First-principles data

Within r²SCAN with spin–orbit coupling, rhombohedral VFe4AlSi2 (R-3m, #166) (remark: The undoped crystal's own electrons and holes change the coefficient by 10 μV/K or more up to 10¹⁸ per cm³ at 600 K and up to 10¹⁹ at 900 K, and the second set's often at heavier doping and lower temperature too. Those values hang on the gap, and on giving electrons and holes the same relaxation time) is found to have an a-axis electrical conductivity per relaxation time σ/τ of the undoped material at 600 K of 0.039 ×10¹⁸ per Ω m s, an a-axis electrical conductivity per relaxation time σ/τ of the undoped material at 900 K of 0.60 ×10¹⁸ per Ω m s, an intrinsic c-axis conductivity normalised by the relaxation time τ at 600 K of 0.037 ×10¹⁸ per Ω m s and an intrinsic c-axis conductivity normalised by the relaxation time τ at 900 K of 0.53 ×10¹⁸ per Ω m s. Ruddlesden–Popper Cs2SnI2Cl2 (I4/mmm, #139) was studied in r²SCAN with spin–orbit coupling, where its intrinsic σ/τ at 900 K equals 0.00076 ×10¹⁸ per Ω m s.